Simulation summary

According to LDA, trigonal Y<sub>2</sub>CF<sub>2</sub> in P-3m1, #164 has a volume per atom of 14.0 A^3/atom.

According to r2SCAN, tetragonal NiPt<sub>6</sub>Cu in P4/mmm, #123 has a volume per atom of 14.4 A^3/atom.

At the r2SCAN level, hexagonal V<sub>3</sub>AlB<sub>8</sub> in P-6m2, #187 shows a volume per atom of 8.4 A^3/atom.

At the r2SCAN+U level, CuScO3 in P63/mmc shows a volume per atom of 10.7 A^3/atom.

At the r2SCAN+rVV10 level, trigonal Al<sub>3</sub>B<sub>3</sub>N<sub>4</sub>P<sub>2</sub> in P3m1, #156 shows a volume per atom of 10.6 A^3/atom.

According to GFN1-xTB (tight binding), In6PAs5 in R3 has a volume per atom of 27.8 A^3/atom.

At the r2SCAN level, orthorhombic Ba<sub>3</sub>FeO<sub>5</sub> in Pnma, #62 shows a volume per atom of 17.5 A^3/atom.

According to r2SCAN, Ba2Cu2STeSe in Cm (+2% biaxial strain in the (001) plane) has a volume per atom of 26.6 A^3/atom.

According to r2SCAN, LaTlO3 in P63/mmc has a volume per atom of 16.5 A^3/atom.

At the PET-MAD-S 1.6 (machine-learned potential) level, orthorhombic MgZnSe<sub>2</sub> in Pmma, #51 shows a volume per atom of 22.6 A^3/atom.

According to r2SCAN, Fe5Pt4 in I4/mmm has a volume per atom of 13.8 A^3/atom.

At the r2SCAN+U level, Mn6O11F in Amm2 shows a volume per atom of 9.5 A^3/atom.